Computed values

rhombohedral Sc3Hf5N8 (space group R-3m), neutral Sc-site vacancy, supercell size: 32 atoms, reference: pure elements by r²SCAN => formation energy 3.3 eV
monoclinic CrRhTe4 (space group P2/m) by r2SCAN+rVV10 => mean Bader charge (Cr) 0.92 e, mean Bader charge (Rh) -0.19 e, mean Bader charge (Te) -0.18 e
Mo4InAlC2 (space group P-6m2) by r²SCAN => plasma frequency 4.66 eV, rms Fermi velocity 4.64 ×10⁵ m/s, resistivity times mean free path 11.3 ×10⁻¹⁶ Ω m², lowest plasma frequency 1.59 eV, highest plasma frequency 5.60 eV, resistivity times mean free path along best axis 7.92 ×10⁻¹⁶ Ω m²
tetragonal K5AgI4 (space group I4/m) by the RPA on the volume (on r2SCAN's orbitals) => volume by the RPA 42.87 Å³ per atom